First-principles data

At the r2SCAN+SOC level, holes in CuIn2PSe2 (I-4m2) (remark: The undoped crystal's own electrons and holes change the coefficient by 10 μV/K or more up to 10¹⁸ per cm³ at 300 K, up to 10¹⁹ at 600 K and up to 10²⁰ at 900 K, and the second set's often at heavier doping and lower temperature too. Those values, of which some even have their sign reversed, hang on the gap, and on giving electrons and holes the same relaxation time. r2SCAN usually makes a gap too narrow) shows a S (900 K, doping 1e+18 cm⁻³) of -80 μV K⁻¹, a S (900 K, doping 1e+19 cm⁻³) of -27 μV K⁻¹, a S (900 K, doping 1e+20 cm⁻³) of 266 μV K⁻¹ and a S (900 K, doping 1e+21 cm⁻³) of 160 μV K⁻¹.
At the r2SCAN+SOC level, holes in Ba1 Pt1 S2 (Cmcm, orthorhombic) (remark: The undoped crystal's own electrons and holes change the coefficient by 10 μV/K or more up to 10¹⁹ per cm³ at 300 K, up to 10²⁰ at 600 K and up to 10²⁰ at 900 K, and the second set's often at heavier doping and lower temperature too. Those values, of which some even have their sign reversed, hang on the gap, and on giving electrons and holes the same relaxation time. r2SCAN usually makes a gap too narrow. HSE06 gives these bands a gap of 0.92 eV) shows a S (900 K, doping 1e+18 cm⁻³) of -31 μV K⁻¹, a S (900 K, doping 1e+19 cm⁻³) of -19 μV K⁻¹, a S (900 K, doping 1e+20 cm⁻³) of 93 μV K⁻¹ and a S (900 K, doping 1e+21 cm⁻³) of 122 μV K⁻¹.
According to HSE06+SOC, n-type carriers in α-hafnium oxide phosphate has a S (900 K, doping 1e+18 cm⁻³) of -728 μV K⁻¹, a S (900 K, doping 1e+19 cm⁻³) of -530 μV K⁻¹, a S (900 K, doping 1e+20 cm⁻³) of -332 μV K⁻¹ and a S (900 K, doping 1e+21 cm⁻³) of -137 μV K⁻¹.
At the r2SCAN+SOC level, holes in CsCl-type rubidium bromide shows a S (900 K, doping 1e+18 cm⁻³) of 880 μV K⁻¹, a S (900 K, doping 1e+19 cm⁻³) of 682 μV K⁻¹, a S (900 K, doping 1e+20 cm⁻³) of 484 μV K⁻¹ and a S (900 K, doping 1e+21 cm⁻³) of 286 μV K⁻¹.
According to HSE06+SOC, electrons in InGa4Sb5 (R3m) has a S (900 K, doping 1e+18 cm⁻³) of -229 μV K⁻¹, a S (900 K, doping 1e+19 cm⁻³) of -244 μV K⁻¹ and a S (900 K, doping 1e+20 cm⁻³) of -161 μV K⁻¹.
According to HSE06+SOC, electrons in Sr3Co(CN)3 (P63/m) has a S (900 K, doping 1e+18 cm⁻³) of -624 μV K⁻¹, a S (900 K, doping 1e+19 cm⁻³) of -427 μV K⁻¹, a S (900 K, doping 1e+20 cm⁻³) of -236 μV K⁻¹ and a S (900 K, doping 1e+21 cm⁻³) of -90 μV K⁻¹.
At the HSE06+SOC level, holes in Zn2SiO4 (zinc silicate) (R-3, rhombohedral) shows a S (900 K, doping 1e+18 cm⁻³) of 820 μV K⁻¹, a S (900 K, doping 1e+19 cm⁻³) of 622 μV K⁻¹, a S (900 K, doping 1e+20 cm⁻³) of 424 μV K⁻¹ and a S (900 K, doping 1e+21 cm⁻³) of 230 μV K⁻¹.
According to HSE06+SOC, holes in O12 Sc6 Te1 (R-3, rhombohedral) has a S (900 K, doping 1e+18 cm⁻³) of 871 μV K⁻¹, a S (900 K, doping 1e+19 cm⁻³) of 673 μV K⁻¹, a S (900 K, doping 1e+20 cm⁻³) of 475 μV K⁻¹ and a S (900 K, doping 1e+21 cm⁻³) of 277 μV K⁻¹.
According to r2SCAN+SOC, holes in Al10 Mg1 O16 (R3m, rhombohedral) (remark: The holes are so heavy that they may hop rather than move in bands, which the calculation assumes) has a S (900 K, doping 1e+18 cm⁻³) of 813 μV K⁻¹, a S (900 K, doping 1e+19 cm⁻³) of 614 μV K⁻¹, a S (900 K, doping 1e+20 cm⁻³) of 416 μV K⁻¹ and a S (900 K, doping 1e+21 cm⁻³) of 216 μV K⁻¹.
According to HSE06+SOC, n-type carriers in Ag4 Sb2 Sr1 (R-3m, rhombohedral) has a S (900 K, doping 1e+18 cm⁻³) of -34 μV K⁻¹, a S (900 K, doping 1e+19 cm⁻³) of -35 μV K⁻¹, a S (900 K, doping 1e+20 cm⁻³) of -37 μV K⁻¹ and a S (900 K, doping 1e+21 cm⁻³) of -43 μV K⁻¹.
According to HSE06+SOC, n-type carriers in Zn(HSO4)2 (zinc hydrogen sulfate) (P2_1/c, monoclinic) has a S (900 K, doping 1e+18 cm⁻³) of -558 μV K⁻¹, a S (900 K, doping 1e+19 cm⁻³) of -361 μV K⁻¹ and a S (900 K, doping 1e+20 cm⁻³) of -176 μV K⁻¹.
At the HSE06+SOC level, electrons in Sr4Bi6O19 (I23) shows a S (900 K, doping 1e+18 cm⁻³) of -513 μV K⁻¹, a S (900 K, doping 1e+19 cm⁻³) of -317 μV K⁻¹ and a S (900 K, doping 1e+20 cm⁻³) of -140 μV K⁻¹.